Computed values

Formula & Space group & Theory & Volume of the unit cell (hexagonal axes) [Å³] & Number of atoms in the cell & Volume per atom [Å³] \\
\hline
ZnTi3O7 & R3 & r²SCANh & 365.0 & 33 & 11.06 \\